Computed values

We ran r2SCAN+U on NaNpMo2O8 (I-4) and found that its field gradient Vzz (Na) is -0.30 ×10²¹ V/m², its field gradient's asymmetry (Na) is 0.27, its quadrupole coupling size (Na) is 0.757 MHz and its highest NQR line (Na) is 0.383 MHz.

When C$_{16}$H$_{20}$Gd$_2$O$_{20}$S$_2$ (P$\bar{1}$, triclinic) is calculated with r2SCAN+rVV10, the field gradient Vzz (Gd) is 10.6 ×10²¹ V/m², the field gradient's asymmetry (Gd) is 0.61, the quadrupole coupling size (Gd) is 324 MHz, the highest NQR line (Gd) is 172 MHz, the field gradient Vzz (S) is -1.56 ×10²¹ V/m² and the field gradient's asymmetry (S) is 0.52.

We ran r2SCAN+U on SrPuO2Br (P21/m) and found that its field gradient Vzz (Sr) is 7.34 ×10²¹ V/m², its field gradient's asymmetry (Sr) is 0.61, its quadrupole coupling size (Sr) is 54.2 MHz, its highest NQR line (Sr) is 8.75 MHz, its field gradient Vzz (Br) is 3.55 ×10²¹ V/m² and its field gradient's asymmetry (Br) is 0.18.

We ran DFT-r2SCAN on LaCr$_2$Al$_{20}$ (Fd$\bar{3}$m, cubic) and found that its field gradient Vzz (La) is 0.00 ×10²¹ V/m², its field gradient Vzz (Cr) is -1.70 ×10²¹ V/m², its field gradient's asymmetry (Cr) is 0.00, its quadrupole coupling size (Cr) is 6.15 MHz and its highest NQR line (Cr) is 3.08 MHz.